monoclinic Mg₂Al₂Po₅ (C2) by r2SCAN => unit-cell volume 648.0 Å³, number of atoms in the cell 18
Ni (Fm-3m) by MACE-MPA-0 (machine-learned potential) => unit-cell volume (4 atoms) 43.66 Å³
cubic Si₇C (P-43m) by r2SCAN => volume of the unit cell 138.4 Å³, number of formula units Z 1
hexagonal Na₃P (sodium phosphide) (P6₃cm) by r2SCAN => unit cell volume 554.4 Å³, number of formula units Z 6
Lu2O2Se (P-3m1) by rev-vdW-DF2 => cell volume 81.40 Å³, number of atoms in the cell 5
Bi (I4/mmm) by HSE06 => cell volume V 60.47 Å³, number of atoms in the cell 2
monoclinic FeBr₂F (C2/c) by r2SCAN+U+rVV10 => unit cell volume (Z = 4) 363.2 Å³
hexagonal MgScAu₂Si₂ (P-6m2) by r2SCAN => volume of the conventional unit cell 104.9 Å³, number of formula units Z 1, volume per atom 17.48 Å³
MoTaNb2C2 (P3m1) by PBEsol => unit-cell volume (6 atoms) 80.14 Å³, volume per atom 13.36 Å³
orthorhombic Ba₃CaBiTe₂Br (Immm) by r2SCAN => conventional cell volume 657.4 Å³, number of formula units Z 2
Mn2PtTiO6 (R3) by r2SCAN+U => conventional cell volume (hexagonal axes, Z = 3) 326.1 Å³
SnSi7 (P3m1) by PET-OMAD-S (machine-learned potential) => unit cell volume 172.7 Å³, number of formula units Z 1, volume per atom 21.58 Å³
tetragonal ordered Mg₀.₂₅Zn₀.₇₅Se (P-4m2) by PET-OMat-S (machine-learned potential) => unit cell volume (8 atoms) 195.5 Å³, volume per atom 24.44 Å³
monoclinic Y₂(CN₂)₃ (yttrium carbodiimide) (C2/m) by r2SCAN => conventional cell volume 280.5 Å³, number of formula units Z 2
trigonal YScAlN₃ (P3m1) by MACE-MPA-0 (machine-learned potential) => cell volume V 69.32 Å³, number of formula units Z 1
tetragonal La₂LuAlO₆ (P4/mmm) by r2SCAN => unit-cell volume (Z = 1) 130.3 Å³